Calculations on AuBiAs (space group P213) with SOGGA yield a cell volume V (Z = 4) of 277.1 Å³.
With r2SCAN+rVV10, we obtain for Au4F4S2Sn (space group P4/mnc) a cell volume V (Z = 2) of 515.9 Å³.